Computed values

| Compound | Symmetry | Theory | Result |
|---|---|---|---|
| InCu2Sb | P-6m2 | PBEsol | unit-cell volume 73.20 Å³; number of atoms in the cell 4 |
| MoPt$_2$ intermetallic | Immm | r²SCAN | volume of the unit cell 90.62 Å³; number of atoms in the cell 6; volume per atom 15.10 Å³ |